Computed values

Task: estimate the r2SCAN+rVV10 result for Si0.67B0.33O1.38N0.3 glass (remark: a learned potential made the glass).
Answer: electronic dielectric constant 2.42 and static dielectric constant ε0 4.26

Q: What does r2SCAN give for trigonal Mn2Co3Ir (space group P-3m1, no. 164)?
A: The ΔEf is -0.19 eV atom⁻¹.

Task: estimate the PBE0 result for C on N's site next to Ge on Si's site in beta-Si3N4 (space group P63/m) (remark: some electrons of C_N–Ge_Si(-3) may be the host's own).
Answer: binding energy for (C_N–Ge_Si)′′′ formed from C_N′ + Ge_Si′′ (energy released on pairing) -1.01 eV

Q: What does r2SCAN give for tetragonal MgPt5Sn (space group P4/mmm, no. 123)?
A: The K0 is 184 GPa.

Q: What does r2SCAN give for tetragonal CuGaAl (space group P4/nmm, no. 129)?
A: The ε″ (interband, 3 eV) is 18 and the ε″ (interband, 5 eV) is 5.5.

Q: What does r2SCAN give for monoclinic Sc2Ta3Ir5 (space group P21/m, no. 11)?
A: The maximum local moment m_max is 0.08 μ_B, the μ0M is 0.01 T and the absolute spin polarisation at the Fermi level is 16 %.

Q: What does r2SCAN give for cubic ordered BaZr0.5Ti0.5O3 (space group Fm-3m, no. 225) (T = 600 K)?
A: The frequency at which the normalised accumulated lattice thermal conductivity reaches 50% is 111 cm-1 and the frequency at which the normalised accumulated lattice thermal conductivity reaches 90% is 284 cm-1.

Task: estimate the r2SCAN result for Rb2B4O7 (space group P-1).
Answer: mean Bader atomic volume of rubidium 25.9 Å^3, mean Bader atomic volume of boron 1.4 Å^3 and mean Bader atomic volume of oxygen 15.2 Å^3

Task: estimate the r2SCAN result for orthorhombic Ti4V3Cr5 (space group Amm2, no. 38).
Answer: largest sphere-integrated spin magnetic moment 0.98 μ_B, mean spin-splitting energy over the uppermost 1 eV of the occupied bands 0.026 eV and mean spin splitting ⟨ΔEs⟩ of the empty bands (lowest 1 eV) 0.024 eV

Q: What does r2SCAN give for cubic CuAgZnGa (space group F-43m, no. 216)?
A: The minimum silver–zinc bond distance d_min is 2.66 Å, the minimum copper–gallium bond distance d_min is 2.66 Å and the minimum copper–zinc bond distance d_min is 2.66 Å.

Q: What does r2SCAN+rVV10 give for orthorhombic La3AuN (space group Ima2, no. 46)?
A: The ε″ (interband, 3 eV) is 6.0 and the ε″ (interband, 5 eV) is 6.9.

Task: estimate the r2SCAN result for triclinic Y4MgRh3O12 (space group P-1, no. 2).
Answer: mean atomic volume 11.4 Å3/atom

Task: estimate the r2SCAN result for half-Heusler ZrRhBi (remark: signs depend on the cell's orientation).
Answer: electronic term of the EO tensor element r41 2.75 pm/V

Task: estimate the r2SCAN result for trigonal AlGeP (space group P3m1, no. 156) (T = 600 K).
Answer: third-order force as a percentage of the second-order force for classical thermal displacements 21, percent 4-phonon contribution to τ⁻¹ of heat-carrying phonons 14 and percentage contribution of tunneling to thermal conductivity 1

Task: estimate the r2SCAN result for hexagonal YNb3S6 (space group P63/mcm, no. 193).
Answer: mean force-constant self-term for Y 127 N/m, mean force-constant self-term for Nb 325 N/m and mean force-constant self-term for S 179 N/m

Q: What does r2SCAN+rVV10 give for CuPt-ordered Ga2AsP (space group R3m)?
A: The crystal density is 4.79 g/cm^3, the energy above the lowest-energy combination of other phases is 10 meV/atom and the cohesive energy of the solid is 3.64 eV atom⁻¹.

Q: What does r2SCAN give for rock-salt TaC (space group Fm-3m) (+3% uniaxial strain along [111], other dimensions held) (remark: without LO-TO splitting)?
A: The highest Γ-point phonon frequency is 512 cm-1.

Task: estimate the r2SCAN result for YCoRh2B (space group P4/mmm).
Answer: ε″ (interband, 0.5 eV) 12, ε″ (interband, 0.75 eV) 15, ε″ (interband, 1 eV) 15, ε″ (interband, 1.25 eV) 20, ε″ (interband, 1.5 eV) 29 and ε″ (interband, 2 eV) 28

Task: estimate the r2SCAN result for tetragonal CaCoZnP (space group P4/nmm, no. 129).
Answer: ε″ (interband, 3 eV) 5.0 and ε″ (interband, 5 eV) 5.4

Q: What does r2SCAN give for tetragonal TiNb2Au (space group P4mm, no. 99)?
A: The average Bader charge of Ti is 1.11 e, the average Bader charge of Nb is 0.16 e and the average Bader charge of Au is -1.44 e.

Q: What does PET-OMAD-S (machine-learned potential) give for monoclinic NbSi3C3Sn (space group Pm, no. 6)?
A: The ΔEf is 0.40 eV atom⁻¹.

Q: What does r2SCAN shifted to the HSE06 gap give for orthorhombic NaHoSiO4 (space group Pnma, no. 62)?
A: The long-wavelength refractive index is 1.67, the ε∞ is 2.78, the n at 589 nm is 1.68, the birefringence in the long-wavelength limit is 0.029, the birefringence at 589 nm is 0.031 and the Abbe number (νd) is 62.

Q: What does r2SCAN+rVV10 give for a (101)-oriented tetragonal Ag3SiSe4 surface (space group I-42m, no. 121) (Ag termination above Se)?
A: The vacuum work function is 5.30 eV.

Task: estimate the r2SCAN+rVV10 result for Si2N2O (100) on RbLuSe2 (10-14).
Answer: minimum interfacial distance 2.06 Å

Task: estimate the r2SCAN result for A-type lutetia.
Answer: Lu 5d orbital occupancy per atom 1.2, occupied Lu 5d band centre relative to the VBM -2.85 eV, Lu 4f orbital occupancy per atom 14, occupied Lu 4f band centre relative to the VBM -1.91 eV, O 2p orbital occupancy per atom 4.9 and occupied O 2p band centre relative to the VBM -2.22 eV

Q: What does r2SCAN give for orthorhombic Mg2VIr3 (space group Cmmm, no. 65)?
A: The elastic constant C44 is 124 GPa, the elastic constant C55 is 125 GPa and the elastic constant C66 is 79.6 GPa.

Task: estimate the r2SCAN result for tetragonal FeAg8 (space group I4/mmm, no. 139).
Answer: net magnetic moment μ 0.35 μB per atom

Q: What does r2SCAN+U give for monoclinic BaYCoMnO5 (space group Cm, no. 8)?
A: The m(Co) is -2.34 μ_B and the m(Mn) is 3.52 μ_B.

Q: What does HSE06 + SOC give for hole transport in monoclinic strontium hypophosphite (space group C2/c, no. 15)?
A: The thermopower at 300 K for a doping level of 1e+18 cm⁻³ is 689 μV K⁻¹, the thermopower at 300 K for a doping level of 1e+19 cm⁻³ is 491 μV K⁻¹, the thermopower at 300 K for a doping level of 1e+20 cm⁻³ is 297 μV K⁻¹ and the thermopower at 300 K for a doping level of 1e+21 cm⁻³ is 130 μV K⁻¹.

Q: What does r2SCAN give for orthorhombic Ag3ZnAl2 (space group Pmmn, no. 59)?
A: The intraband plasma frequency is 6.73 eV, the rms electron group velocity at EF is 10.5 ×10⁵ m/s, the ρ0 × λ is 12.0 ×10⁻¹⁶ Ω m², the minimum plasma frequency is 6.36 eV, the highest plasma frequency ωp in any direction is 7.10 eV and the resistivity scaling figure of merit ρλ for the best axis is 10.7 ×10⁻¹⁶ Ω m².

Q: What does r2SCAN give for orthorhombic Ti8Al (space group Cmcm, no. 63)?
A: The calculated band gap is 0.00 eV.

Q: What does r2SCAN+rVV10 give for monoclinic BaSnTe2 (space group P21/c, no. 14)?
A: The dE_g/dP is -207 meV/GPa, the calculated band gap volume deformation potential is 3.35 eV, the calculated direct band gap deformation potential ∂Eg,dir/∂ln V is 2.29 eV and the B is 16.2 GPa.